Simulation summary

formula & symmetry & method & result \\
\hline
barium yttrium cobalt oxide (BaY$_{2}$CoO$_{5}$) & P2$_{1}$/c & r2SCAN+U & cell volume V (Z = 4) 497.5 Å³ \\
Sn4C3Ge & P3m1 & rev-vdW-DF2 & cell volume V 152.2 Å³; number of atoms in the cell 8; volume per atom 19.03 Å³ \\
SrLa2Al2TiO9 & P3c1 & r2SCAN & cell volume V (Z = 2) 336.9 Å³ \\
orthorhombic barium iodide & - & PBEsol+D3(BJ) & cell volume V 462.4 Å³; number of formula units Z 4 \\